Calculated properties

According to r2SCAN+SOC, a Zn-for-Ca substitution in AlCa₃O (Pm3̄m) (1 out of 24) has a density of states within about 0.4 eV of the Fermi level of 0.485 states/eV per atom.

According to r2SCAN, Nb3Mo3AlSn (R3) has a nearest neighbours (Nb–Mo) of 2.50 Å, a nearest neighbours (Mo–Al) of 2.84 Å and a nearest neighbours (Nb–Sn) of 2.87 Å.

At the r2SCAN+rVV10 level, MoRuP (P-62m) (on the lattice of ZrRuP) shows a calculated band gap of 0.00 eV. Measurements on unstrained MoRuP (Co2P type, Pnma) find a band gap of 0 eV (a metal, no gap).

At the r2SCAN shifted to the HSE06 gap level, W₂NpNaO₈ (I4̄) shows a refractive index at 589 nm (across c) of 2.29 and a refractive index at 589 nm (along c) of 2.19.